Calculated properties

AgCuGa2O4 (space group P-6m2), Ga vacancy, in the growth that favours it most
functional: r2SCAN with HSE06 band edges
remark: further charges may be stable
formation energy with Fermi level at valence band top (charge -2): 5.55 eV
formation energy with Fermi level at valence band top (charge -3): 6.21 eV

orthorhombic Cd₄OS₃ (space group Pmn2₁), vanadium substituting for Cd, 2a position (0, 0.82, 0.45), optimal growth conditions for forming this defect
functional: r2SCAN with HSE06 band edges
remark: further charges may be stable
formation energy with Fermi level at valence band top (charge +2): -0.21 eV
formation energy with Fermi level at valence band top (charge +1): 0.51 eV

ilmenite-type SnTiO₃, Ti vacancy (V_{Ti}), at the allowed chemical potentials that minimize its formation energy
functional: r2SCAN+rVV10 with HSE06 band edges
remark: further charges may be stable
formation energy with Fermi level at valence band top (charge 0): 6.15 eV
formation energy with Fermi level at valence band top (charge -1): 6.16 eV
formation energy with Fermi level at valence band top (charge -2): 6.22 eV
formation energy with Fermi level at valence band top (charge -3): 6.35 eV
formation energy with Fermi level at valence band top (charge -4): 6.58 eV

triclinic CuAg₂AsO₄ (space group P1), native O interstitial (Oᵢ), at the allowed chemical potentials that minimize its formation energy
functional: r2SCAN with HSE06 band edges
remark: further charges may be stable
formation energy with Fermi level at valence band top (charge -1): 1.70 eV

hexagonal In₂SrP₂ (space group P6₃/mmc), S substituting for P (S_{P}), at the allowed chemical potentials that minimize its formation energy
functional: r2SCAN+rVV10 with HSE06 band edges
remark: further charges may be stable
formation energy with Fermi level at valence band top (charge +1): 0.87 eV
formation energy with Fermi level at valence band top (charge -1): 3.03 eV

trigonal Al₃Sr₃Ge₂SbO₁₄ (space group P321), Sb vacancy (V_{Sb}), at the allowed chemical potentials that minimize its formation energy
functional: r2SCAN with HSE06 band edges
remark: further charges may be stable
formation energy with Fermi level at valence band top (charge +3): 4.64 eV
formation energy with Fermi level at valence band top (charge +2): 4.86 eV
formation energy with Fermi level at valence band top (charge +1): 6.08 eV
formation energy with Fermi level at valence band top (charge 0): 7.70 eV
formation energy with Fermi level at valence band top (charge -1): 9.60 eV
formation energy with Fermi level at valence band top (charge -2): 12.45 eV

monoclinic HfMg₂O₄ (space group C2/m), native O interstitial (Oᵢ), at the allowed chemical potentials that minimize its formation energy
functional: r2SCAN with HSE06 band edges
remark: further charges may be stable
formation energy with Fermi level at valence band top (charge +2): 1.84 eV
formation energy with Fermi level at valence band top (charge +1): 1.20 eV
formation energy with Fermi level at valence band top (charge 0): 2.30 eV
formation energy with Fermi level at valence band top (charge -1): 4.70 eV
formation energy with Fermi level at valence band top (charge -2): 7.16 eV

stibnite (Sb₂S₃), S vacancy (V_{S}), 4c site (0.2, 0.25, 0.31), most favorable growth conditions for this defect
functional: r2SCAN+rVV10 with HSE06 band edges
remark: further charges may be stable
formation energy with Fermi level at valence band top (charge +2): -1.10 eV
formation energy with Fermi level at valence band top (charge 0): 1.20 eV

SrLaMgTaO6 (space group Pc), Co on Mg's site, in the growth that favours it most
functional: r2SCAN with HSE06 band edges
remark: further charges may be stable
formation energy with Fermi level at valence band top (charge +3): -4.49 eV
formation energy with Fermi level at valence band top (charge +2): -3.62 eV
formation energy with Fermi level at valence band top (charge +1): -2.18 eV
formation energy with Fermi level at valence band top (charge -1): 4.63 eV

Sr2Bi2O2Se3 (space group C2/m), Li on Sr's site, in the growth that favours it most
functional: r2SCAN with HSE06 band edges
formation energy with Fermi level at valence band top (charge 0): 0.87 eV
formation energy with Fermi level at valence band top (charge -1): 0.88 eV

orthorhombic Bi₂Sr₂O₇ (space group Imma), Cr substituting for Bi (Cr_{Bi}), 4b position, fractional coordinates 0, 0, 0.5, equilibrated with the material's decomposition products
functional: r2SCAN with HSE06 band edges
remark: further charges may be stable
formation energy with Fermi level at valence band top (charge +1): 0.91 eV
formation energy with Fermi level at valence band top (charge 0): 2.23 eV

Zn4Se3S (space group P-43m), F on S's site, in the growth that favours it most
functional: r2SCAN with HSE06 band edges
formation energy with Fermi level at valence band top (charge +1): -0.35 eV
formation energy with Fermi level at valence band top (charge -1): 3.84 eV

α-Al2O3 (space group R-3c), interstitial Mo, in the growth that favours it most
functional: r2SCAN with HSE06 band edges
formation energy with Fermi level at valence band top (charge +1): 6.05 eV
formation energy with Fermi level at valence band top (charge 0): 12.13 eV
formation energy with Fermi level at valence band top (charge -2): 27.16 eV

Ba3Al2F12 (space group Pnnm), interstitial Al, in the growth that favours it most
functional: r2SCAN with HSE06 band edges
formation energy with Fermi level at valence band top (charge +3): -12.82 eV
formation energy with Fermi level at valence band top (charge +2): -7.70 eV
formation energy with Fermi level at valence band top (charge +1): -1.81 eV
formation energy with Fermi level at valence band top (charge 0): 5.82 eV
formation energy with Fermi level at valence band top (charge -1): 13.57 eV
formation energy with Fermi level at valence band top (charge -2): 21.70 eV

rock-salt MgSe (space group Fm-3m), Li on Mg's site, in the growth that favours it most
functional: r2SCAN with HSE06 band edges
remark: further charges may be stable
formation energy with Fermi level at valence band top (charge 0): 0.82 eV
formation energy with Fermi level at valence band top (charge -1): 1.11 eV

monoclinic Sc₂S₃ (space group C2/m), Mn substituting for Sc (Mn_{Sc}), 2a position (0, 0, 0), optimal growth conditions for forming this defect
functional: r2SCAN with HSE06 band edges
formation energy with Fermi level at valence band top (charge -1): 1.48 eV

half-Heusler ScAuSn (space group F-43m), Sc vacancy, in the growth that favours it most
functional: r2SCAN with HSE06 band edges
remark: further charges may be stable
formation energy with Fermi level at valence band top (charge -3): 1.53 eV

Sr6SeS5 (space group C2/m), interstitial H, in the growth that favours it most
functional: r2SCAN+rVV10 with HSE06 band edges
formation energy with Fermi level at valence band top (charge +1): 0.02 eV
formation energy with Fermi level at valence band top (charge -1): 4.12 eV

monoclinic La₂SiO₅ (space group C2/c), Al substituting for Si (Al_{Si}), at the allowed chemical potentials that minimize its formation energy
functional: r2SCAN with HSE06 band edges
formation energy with Fermi level at valence band top (charge +1): 2.07 eV
formation energy with Fermi level at valence band top (charge 0): 2.08 eV
formation energy with Fermi level at valence band top (charge -1): 3.37 eV

monoclinic Sr₃P₁₄ (space group P2₁/c), As substituting for P (As_{P}), 4e position (0.43, 0.55, 0.82), grown under conditions most conducive to this defect
functional: r2SCAN with HSE06 band edges
remark: further charges may be stable
formation energy with Fermi level at valence band top (charge +2): -0.38 eV
formation energy with Fermi level at valence band top (charge 0): 0.05 eV

Rb3PdH5 (space group P4/mbm), interstitial Rb, in equilibrium with the phases into which the crystal would decompose
functional: r2SCAN with HSE06 band edges
remark: further charges may be stable
formation energy with Fermi level at valence band top (charge +1): -1.42 eV

GaAl7O12 (space group R-3), Ga vacancy, in the growth that favours it most
functional: r2SCAN with HSE06 band edges
formation energy with Fermi level at valence band top (charge +1): 5.06 eV
formation energy with Fermi level at valence band top (charge -2): 9.33 eV
formation energy with Fermi level at valence band top (charge -3): 12.69 eV

orthorhombic Ba2SiO4 (space group Pnma), interstitial Si, in the growth that favours it most
functional: r2SCAN with HSE06 band edges
formation energy with Fermi level at valence band top (charge +4): -8.85 eV
formation energy with Fermi level at valence band top (charge -1): 9.65 eV
formation energy with Fermi level at valence band top (charge -2): 14.44 eV

hexagonal Be₃SrO₄ (space group P6̄2c), Li substituting for Be (Li_{Be}), Wyckoff 4f, x = 1/3, y = 2/3, z = 0.57, chemical potentials most favourable to this defect
functional: r2SCAN with HSE06 band edges
remark: further charges may be stable
formation energy with Fermi level at valence band top (charge +1): 1.63 eV
formation energy with Fermi level at valence band top (charge 0): 1.60 eV
formation energy with Fermi level at valence band top (charge -1): 3.15 eV

tetragonal AlSr₂BaO₄F (space group I4/mcm), N substituting for O (N_{O}), at the allowed chemical potentials that minimize its formation energy
functional: r2SCAN with HSE06 band edges
formation energy with Fermi level at valence band top (charge +2): -0.80 eV
formation energy with Fermi level at valence band top (charge +1): 0.35 eV
formation energy with Fermi level at valence band top (charge 0): 1.55 eV
formation energy with Fermi level at valence band top (charge -1): 4.21 eV

tetragonal SnBe₂SiAs₄ (space group I4̄), Si vacancy (V_{Si}), at the allowed chemical potentials that minimize its formation energy
functional: r2SCAN with HSE06 band edges
remark: further charges may be stable
formation energy with Fermi level at valence band top (charge +2): 1.82 eV
formation energy with Fermi level at valence band top (charge +1): 1.58 eV
formation energy with Fermi level at valence band top (charge 0): 1.63 eV
formation energy with Fermi level at valence band top (charge -1): 3.79 eV
formation energy with Fermi level at valence band top (charge -2): 4.66 eV
formation energy with Fermi level at valence band top (charge -3): 5.93 eV

alpha-Mg₃Sb₂, Cu substituting for Mg (Cu_{Mg}), Wyckoff 2d, x = 1/3, y = 2/3, z = 0.37, chemical potentials most favourable to this defect
functional: r2SCAN+rVV10 with HSE06 band edges
formation energy with Fermi level at valence band top (charge 0): 0.92 eV
formation energy with Fermi level at valence band top (charge -1): 0.92 eV

orthorhombic SnGa₄O₇ (space group Pmn2₁), O vacancy (V_{O}), 4b site (0.14, 0.18, 0.65), under growth conditions most favorable to the defect
functional: r2SCAN with HSE06 band edges
remark: further charges may be stable
formation energy with Fermi level at valence band top (charge +2): -2.67 eV
formation energy with Fermi level at valence band top (charge 0): 0.45 eV

rhombohedral MoS₂, native Mo interstitial (Moᵢ), at the allowed chemical potentials that minimize its formation energy
functional: r2SCAN+rVV10 with HSE06 band edges
remark: further charges may be stable
formation energy with Fermi level at valence band top (charge +2): 1.77 eV
formation energy with Fermi level at valence band top (charge +1): 2.19 eV
formation energy with Fermi level at valence band top (charge 0): 3.26 eV
formation energy with Fermi level at valence band top (charge -2): 6.32 eV
formation energy with Fermi level at valence band top (charge -3): 8.15 eV

hexagonal BaGeSi₃O₉ (space group P6̄c2), K substituting for Ba (K_{Ba}), at the allowed chemical potentials that minimize its formation energy
functional: r2SCAN with HSE06 band edges
remark: further charges may be stable
formation energy with Fermi level at valence band top (charge 0): 1.66 eV
formation energy with Fermi level at valence band top (charge -1): 2.97 eV

AgInTeSe (space group Cc), F on Se's site, in the growth that favours it most
functional: r2SCAN+rVV10 with HSE06 band edges
remark: further charges may be stable
formation energy with Fermi level at valence band top (charge +1): 0.86 eV
formation energy with Fermi level at valence band top (charge -1): 2.58 eV
formation energy with Fermi level at valence band top (charge -2): 4.23 eV

orthorhombic CdK₂O₂ (space group Pbcn), Cd vacancy (V_{Cd}), at the allowed chemical potentials that minimize its formation energy
functional: r2SCAN with HSE06 band edges
formation energy with Fermi level at valence band top (charge +1): 1.45 eV
formation energy with Fermi level at valence band top (charge 0): 2.31 eV
formation energy with Fermi level at valence band top (charge -1): 3.20 eV
formation energy with Fermi level at valence band top (charge -2): 5.05 eV